{"formula": "InGa2N2As", "sg": "Imm2", "case": "neutral Ga vacancy (next to 2 N), 30-atom cell, from the pure elements", "xc": "r²SCAN", "energy of formation [eV]": 0.65}